Computed values

Y<sub>6</sub>MoO<sub>12</sub> in No. 148
functional: r²SCAN+rVV10
net magnetic moment per formula unit: 0.00 μB

CuCrF<sub>7</sub> in No. 12
functional: r²SCAN+U+rVV10
net magnetic moment per formula unit: 0.00 μB

cobalt gallate in No. 227
functional: r²SCAN+U
total spin moment: 0.00 μB/formula unit

CuS2Br6 in P-1
functional: rev-vdW-DF2
magnetic moment per formula unit: 0.00 μB

nitryl fluoride in No. 36
functional: r²SCAN+rVV10
total spin moment: 0.00 μB/formula unit

Mg<sub>5</sub>Se<sub>4</sub>S in No. 166
functional: r²SCAN+rVV10
total magnetic moment: 0.00 μB per formula unit

Sm3Au3Sb4 in I-43d
functional: r²SCAN+rVV10
remark: 4f moments left out
net magnetic moment per formula unit: 0.00 μB

LaMg3As3 in R3m
functional: r²SCAN+rVV10
total magnetic moment per formula unit: 0.00 μB

Mn3FeGe2F12 in C2
functional: r2SCAN meta-GGA
remark: another spin order may be lower
total magnetic moment per formula unit: 19.00 μB

Fe<sub>6</sub>TlGe in No. 123
functional: r²SCAN+rVV10
remark: another spin order may be lower
magnetic moment per formula unit: 15.46 μB

HfW<sub>24</sub>O<sub>50</sub> in No. 143
functional: r2SCAN meta-GGA
total spin moment: 0.00 μB per formula unit

MoMnNi6 in P-6m2
functional: r2SCAN meta-GGA
remark: another spin order may be lower
total spin moment: 5.16 μB per formula unit

Ru<sub>2</sub>B<sub>3</sub> in No. 166
functional: r2SCAN meta-GGA
net magnetic moment: 0.00 μB per formula unit

FeF3 in P-31c
functional: r²SCAN+U
magnetic moment: 0.00 μB/formula unit

CrMn<sub>2</sub>Ni in No. 225
functional: optPBE-vdW
remark: doubtful; another spin order may be lower
magnetic moment: 4.24 μB/formula unit

K<sub>2</sub>CoO<sub>3</sub> in No. 8
functional: r²SCAN+rVV10
net magnetic moment: 0.00 μB/formula unit

CuZn<sub>7</sub>Al<sub>7</sub>GeP<sub>8</sub>S<sub>8</sub> in No. 8
functional: r²SCANh
total spin moment: 0.00 μB per formula unit

Li<sub>8</sub>CoO<sub>5</sub>F in No. 1
functional: r²SCAN+U
net magnetic moment per formula unit: 0.00 μB

VZnBr<sub>4</sub> in No. 12
functional: r²SCAN0
remark: not the ground state
magnetic moment per formula unit: 3.0 μB

Mg<sub>6</sub>Ni<sub>3</sub>Fe<sub>2</sub>O<sub>12</sub> in No. 5
functional: r²SCAN+U
magnetic moment: 8.00 μB/formula unit

lithium manganese silicate in No. 7
functional: DFT (PBE)
net magnetic moment per formula unit: 0.00 μB

Mn2Cu3 in C2/m
functional: DFT (PBEsol)
remark: another spin order may be lower
total spin moment: 6.45 μB/formula unit

Cu<sub>2</sub>MnIn in No. 225
functional: DFT (PBEsol)
net magnetic moment per formula unit: 3.65 μB

La<sub>2</sub>MoN<sub>2</sub>O<sub>2</sub> in No. 187
functional: DFT (PBEsol)
remark: another spin order may be lower
total spin moment: 1.11 μB per formula unit

AlB2-type CrB2 in P6/mmm
functional: r²SCAN0
net magnetic moment per formula unit: 2.36 μB

CeAsTe in No. 62
functional: DFT (PBE)
net magnetic moment: 0.00 μB per formula unit

Ti<sub>6</sub>Sn<sub>2</sub>O in No. 139
functional: r2SCAN meta-GGA
total spin moment: 0.00 μB per formula unit

Sr2GeMoO6 in P4/mmm
functional: r²SCAN+rVV10
magnetic moment per formula unit: 0.00 μB

NaFeGe in P4/nmm
functional: r2SCAN meta-GGA
net moment: 0.00 μB per formula unit

BaCeTiN<sub>3</sub> in No. 14
functional: r2SCAN meta-GGA
remark: the magnetic order is undecided
net magnetic moment per formula unit: 1.00 μB

Pb<sub>2</sub>ZnF<sub>6</sub> in No. 164
functional: HSE06 hybrid DFT
total spin moment: 0.00 μB per formula unit

Ni<sub>2</sub>AgCu<sub>5</sub> in No. 12
functional: HSE03
remark: another spin order may be lower
net magnetic moment: 1.53 μB/formula unit